Simulation summary

CdAl₂SnO₆ (P3̄m1), biaxial ε∥ = -2%, (0001) plane by r2SCAN+D3(BJ) → a-axis length 3.093 Å, c-axis length 13.89 Å, ρ_calc 5.500 g cm⁻³, average nearest-neighbor distance 1.893 Å, minimum first-shell distance around Al 1.691 Å, distance from Al to its farthest first-shell neighbor 1.860 Å
Mg₂GeO₄ (Fddd) by DFT-r2SCAN (remark: has imaginary modes) → high-frequency relative permittivity 3.08, index of refraction 1.75, birefringence 0.076, sub-gap reflectivity R 0.075, electronic polarizability 7.59 Å³ per formula unit, highest longitudinal-optic (LO) polar mode frequency 834 cm⁻¹; vs experiment: Mg2GeO4 (spinel, Fd-3m): refractive index 1.768 (at 589 nm)
W2Al5 (P4/mbm), (100) surface, 18.2 Å film by HISS → density of electronic states g(E) within roughly 0.2 eV on either side of the Fermi level 0.322 states/eV per atom
fcc Cu(111) on rhombohedral GeSb₂Te₄(0001) by r2SCAN+rVV10 → shortest film–substrate distance 2.69 Å
CaLaIrCu (Amm2) by DFT-HSE06 (remark: without LO-TO splitting) → highest optical phonon frequency at Γ 184 cm⁻¹
BaMnCl₅ (Cc) by r2SCAN+U+rVV10 → net magnetization 0.00 μ_B/atom
Mg₂ZnGa (P4/mmm) by DFT-r2SCAN → cell volume per atom 18.0 Å³/atom
NbS₂ (C2/m), start: r²SCAN by G₀W₀@r2SCAN → excited-electron lifetime at 2 eV from one-shot GW 2.5 fs, inelastic mean free path of electrons at 2 eV from one-shot GW 0.5 nm, quasihole lifetime at 2 eV from one-shot GW 6.0 fs, G0W0 hole inelastic mean free path at 2 eV 2.5 nm, inelastic mean free path of electrons at 5 eV from one-shot GW 0.7 nm
CrV₂S₄ (C2/m), gap: HSE06 by r2SCAN, with independent particles → thickness for OD 3 at 193 nm 60 nm, n_film(193 nm) 1.74, imaginary refractive index k of the film at 193 nm 1.80
Ag₂CdSiTeSe₃ (Cm), Va_Si by r2SCAN+rVV10 with HSE06 band edges → ZPL (e⁻ capture at q = +2) 0.78 eV, lattice relaxation energy for electron capture by the +2 charge state 0.49 eV, average phonon energy ⟨ħω⟩ for electron trapping at a defect of charge +2 16 meV, lower bound on the electron–phonon coupling strength (Huang–Rhys S) for electron capture at defect charge +2 31.0, classical electron capture barrier ΔEb (initial charge +2) 0.04 eV
YZnGa (P6₃/mmc), (101̄0) surface, terminated by a half layer of Y, with ZnGa beneath by DFT-r2SCAN → E_vac − EF 2.70 eV
Na₃WN₃ (Cc) by DFT-r2SCAN → computed electronic band gap 2.18 eV
Ta₃Ru₃AgAl (Pmm2) by PET-MAD-S 1.6 (machine-learned potential) → cell volume per atom 15.7 Å³/atom
Ag₂Ga₂Te₃Se (C2), calculated at 300 K by r2SCAN+rVV10 → third- to second-order force ratio F3/F2 in percent at classical thermal displacements 22, 4ph percentage of the scattering rate of heat-carrying modes 26, wave-like tunneling share of κL in percent 9
Mg₃Ga₂S₆ (R3), free holes by r2SCAN with spin–orbit coupling → highest power factor normalised by the relaxation time at 300 K 12 ×10¹⁰ W/(m K² s), highest power factor normalised by the relaxation time at 600 K 19 ×10¹⁰ W/(m K² s), highest power factor normalised by the relaxation time at 900 K 20 ×10¹⁰ W/(m K² s)
NaLiO₂ (P6₃/mmc) by r2SCANh → cell volume per atom 9.9 Å³/atom
Mg2FeMoO6 (P1) by r2SCAN+U → first-neighbor distance r(Mo–O) 1.85 Å, first-neighbor distance r(Fe–O) 1.96 Å, first-neighbor distance r(Mg–O) 2.00 Å
amorphous ZnSnO3, C on O's site, mean over sites by DFT-HSE06 (remark: this method failed its lab check; a learned potential made the glass; only 3 of 6 sites gave a value) → (+/0) donor level above the valence band 2.52 eV, (+/0) donor level below the conduction band 0.03 eV
Cs₂Y₂NpS₆ (C2/m) by DFT-HSE06 → computed electronic band gap 3.04 eV
V₂Au₃N (P3̄m1) by DFT-r2SCAN → G-modulus 54 GPa, E-modulus 145 GPa
InAlS₃ (Cmc2₁) by r2SCAN and r2SCAN+rVV10 (remark: signs depend on the cell's orientation) → bare electronic contribution to r23 -0.85 pm/V, bare electronic contribution to r13 -0.40 pm/V, bare electronic contribution to r42 -0.70 pm/V, bare electronic contribution to r33 -0.36 pm/V, bare electronic contribution to r51 -0.40 pm/V
VBSe₃ (R3̄), calculated at 300 K by r2SCAN+rVV10 → 50% quantile of the κL-weighted phonon frequency distribution for a 100 nm grain size 64 cm⁻¹, 90% quantile of the κL-weighted phonon frequency distribution for a 100 nm grain size 152 cm⁻¹
PtNiCu₆ (P4/mmm) by DFT-PBEsol → second-order elastic constant C33 223.1 GPa, second-order elastic constant C44 94.42 GPa, Poisson's ratio (Voigt–Reuss–Hill average) 0.361, longitudinal wave velocity of the polycrystalline aggregate 4.885 km/s, isotropic aggregate VS 2.280 km/s, Debye temperature from elastic wave velocities 336.6 K
Rb₂PtC₂ (P3̄m1) by HSE06 with spin–orbit coupling → intrinsic Saa(900 K) -918 μV K⁻¹, undoped c-axis Seebeck coefficient at 900 K 99 μV K⁻¹